| Crystal | Symmetry | System | Theory | Mean shortest distance from B to any other atom [Å] |
|---|---|---|---|---|
| ScCoBC | Pmm2 | 3 + 3 superlattice | GGA-PBEsol | 1.624 |